Simulation summary

Within PBEsol+SOC, IrPdGe [No. 189] is found to have a DOS near EF (about ±0.2 eV) of 0.658 states/eV per atom.